DFT results

[r2SCAN shifted to the HSE06 gap] orthorhombic CuInO5P (#62): direct optical absorption onset E_onset at 1 μm⁻¹ = 4.21 eV, calculated optical absorption onset relative to Eg = 0.10 eV, direct optical absorption onset E_onset at 10 μm⁻¹ = 4.22 eV, absorption coefficient at 589 nm from direct transitions = 0.00 per μm, photovoltaic efficiency limit of a 0.5 μm film from direct optical transitions = 0.0 %
[r2SCAN+rVV10] C9H7NaO7 (P-1): elastic constant C45 = -4.8 GPa, elastic constant C46 = -1.4 GPa, elastic constant C56 = 4.6 GPa
[r2SCAN with HSE06 band edges] tetragonal CuBiOSe (#129), bismuth vacancy (VBi), growth conditions giving the lowest defect formation energy: defect formation energy E^f for a mid-gap Fermi level = 0.06 eV
[strained cells' stresses (r2SCAN+rVV10)] tetragonal CdTl2SiTe4 (#121), temperature: 600, bands: hse06, carriers: electrons, doping: 19: longitudinal elastic constant cl (input to AMSET) = 45 GPa